Computed values

Q: What does r2SCAN give for LiNbO3-type magnesium metatitanate (R3c, No. 161)?
A: The lattice contribution to the thermal conductivity at 600 K, maximized over direction (Boltzmann equation, r2SCAN functional) is 6.22 W/mK.